Computed values

Task: estimate the r2SCAN+SOC result for AgIn4AlSe8 (P-42m).
Answer: formation energy -0.70 eV per atom

Q: What does r2SCAN+U give for lithium iron fluorosulfate (P-1)?
A: The formation energy is -2.01 eV per atom.

Task: estimate the PET-OMAD-S (machine-learned potential) result for stannite-type Cu2HgSiTe4.
Answer: formation energy -0.07 eV per atom

Task: estimate the DFT-r2SCAN result for germanium selenide (P2_13).
Answer: formation energy -0.18 eV per atom
In experiments on GeSe (Pnma), the formation enthalpy is -50.3 kJ/mol (298.15 K, fluorine combustion calorimetry).

Task: estimate the optB88-vdW result for Pd5AgTe (P4/mmm).
Answer: formation energy -0.09 eV per atom

Task: estimate the DFT-r2SCAN result for Mg6IrAu5 (Cmmm).
Answer: formation energy -0.56 eV per atom

Q: What does r2SCAN+U give for InVO2 (C2/m)?
A: The formation energy is -1.93 eV per atom.

Q: What does r2SCAN+U give for Rb3Cu2F6 (I4/mmm)?
A: The formation energy is -2.36 eV per atom.